Pb3MgPtTe5 (R3m) by r2SCAN → lowest optical phonon at the zone centre (negative if imaginary) 29.56 cm⁻¹
TaNb2AsBi2 (No. 44) by r2SCAN → lowest optical phonon at the zone centre (negative if imaginary) 29.06 cm⁻¹